CsCaCuH4 (P21/m) by r²SCAN shifted to the HSE06 gap -> photon energy at which the direct absorption coefficient reaches 1 μm⁻¹ 3.80 eV, computed absorption onset relative to the band gap 0.37 eV, photon energy at which the direct absorption coefficient reaches 10 μm⁻¹ 4.12 eV, optical absorption coefficient for vertical transitions at a wavelength of 589 nm 0.00 per μm, η_max of an ideal 0.5 μm thick solar cell (direct transitions only) 0.2 %
Y3Ga5TiO14 (P321) by r²SCAN shifted to the HSE06 gap -> photon energy at which the direct absorption coefficient reaches 1 μm⁻¹ 4.96 eV, computed absorption onset relative to the band gap 0.00 eV, photon energy at which the direct absorption coefficient reaches 10 μm⁻¹ 5.40 eV, optical absorption coefficient for vertical transitions at a wavelength of 589 nm 0.00 per μm, η_max of an ideal 0.5 μm thick solar cell (direct transitions only) 0.0 %
Rb3LaY2S6 (C2/m) by r²SCAN+rVV10 shifted to the HSE06 gap -> photon energy at which the direct absorption coefficient reaches 1 μm⁻¹ 3.78 eV, computed absorption onset relative to the band gap 0.45 eV, photon energy at which the direct absorption coefficient reaches 10 μm⁻¹ 3.92 eV, optical absorption coefficient for vertical transitions at a wavelength of 589 nm 0.00 per μm, η_max of an ideal 0.5 μm thick solar cell (direct transitions only) 0.4 %
KSbBrF3 (P-1) by r²SCAN shifted to the HSE06 gap -> photon energy at which the direct absorption coefficient reaches 1 μm⁻¹ 4.87 eV, computed absorption onset relative to the band gap 0.17 eV, photon energy at which the direct absorption coefficient reaches 10 μm⁻¹ 4.99 eV, optical absorption coefficient for vertical transitions at a wavelength of 589 nm 0.00 per μm, η_max of an ideal 0.5 μm thick solar cell (direct transitions only) 0.0 %